Calculated properties

Task: estimate the LDA result for a neutral vacancy on the Ru sublattice in NbRu2Fe (P4/mmm) (32-atom cell, from the pure elements).
Answer: energy of formation 1.70 eV

Q: What does r²SCAN+rVV10 give for BaSrZnS3 (Pnma)?
A: The me* is 0.50 m₀.

Q: What does r²SCAN give for Ba2ScO3Cl (P4/nmm)?
A: The incompressibility is 72 GPa.

Q: What does HSEsol give for MnCo (Pmma)?
A: The D(E) averaged from about 0.2 eV below to about 0.2 eV above EF is 0.416 states/eV per atom and the avg. Fermi velocity vF is 5.838 10⁵ m/s.

Q: What does r²SCAN give for niobium phosphide (NbP) (I41md) (at 600 K) (remark: metallic, and in good metals electrons carry most of the heat; the lattice part leaves out scattering by electrons, so may be too high)?
A: The phonon thermal conductivity is 24 W m-1 K-1, the isotopically pure lattice thermal conductivity is 24 W m-1 K-1, the lattice contribution to the thermal conductivity with 100 nm grains is 14 W m-1 K-1, the lattice contribution to the thermal diffusivity is 9.4 mm²/s, the volumetric heat capacity at constant volume is 2.50 MJ/(m³ K) and the anharmonic linewidth/frequency (heat-capacity-weighted, %) is 0.53.

Q: What does r²SCAN+rVV10 give for BaAg2Te2 (P-3m1)?
A: The me* is 0.16 m₀.

Q: What does r²SCAN with HSE06 band edges give for a Cl atom occupying an O lattice site in inverse spinel magnesium gallate (Imma) (site 8i at 0.24 0.25 0.0, in the growth that favours it most) (remark: further charges may be stable)?
A: The charge-state +1 formation energy (EF at the VB maximum) is -1.28 eV and the charge-state 0 formation energy (EF at the VB maximum) is 3.23 eV.

Task: estimate the r²SCAN result for AuCu3-type GdSn3.
Answer: unscreened Drude plasma energy 6.76 eV, lowest plasmon frequency 14.37 eV, localised surface plasmon Q factor (−ε1/ε2) for 633 nm light 0.66, opaque-surface solar absorptance α_sol 24 %, daylight transmission at 10 nm thickness 17 % and average interband contribution to Im(ε) in the 800–2500 nm range 48

Task: estimate the r²SCAN + SOC result for RhPt6Cu (P4/mmm).
Answer: magnetocrystalline anisotropy constant 4.99 MJ/m³, magneto-crystalline anisotropy energy E_MCA 3.7 meV per magnetic atom, anisotropy field Ba 49 T, κ (magnetic hardness) 9.75, theoretical maximum energy product 13 kJ/m³ and μ₀M_spin 0.26 T

Q: What does r²SCAN give for CaHfZrN3 (P3m1)?
A: The minimum plasma energy over polarizations is 2.79 eV, the middle principal plasma frequency normalised by the highest is 1, the α_sol (flat surface) is 53 %, the localised surface plasmon Q factor (−ε1/ε2) for 555 nm light is 0.00 and the reflectance at 555 nm is 11 %.

Task: estimate the r²SCAN result for RbMnScS3 (Cmcm).
Answer: electron effective mass me* along the c direction 0.84 m₀ and me* along a 1.6 m₀

Task: estimate the r²SCAN result for Y(SeO4)F (C2/m).
Answer: square root of the per-axis mean-square displacement (MSD) of Y at 298 K 0.085 Å, square root of the per-axis mean-square displacement (MSD) of Se at 298 K 0.083 Å, square root of the per-axis mean-square displacement (MSD) of O at 298 K 0.124 Å and square root of the per-axis mean-square displacement (MSD) of F at 298 K 0.137 Å